First-principles data

crystal & space group & theory & theoretical band gap [eV] \\
\hline
K3LaU2Te6 & No. 12 & HSE & 1.37 \\
BaLaO6I & No. 149 & r2SCAN+SOC & 2.68 \\
Mg3BeTe4 & P-43m & r²SCAN & 2.94 \\
Ga2AlAs3 & No. 25 & DFT-LDA & 0.76 \\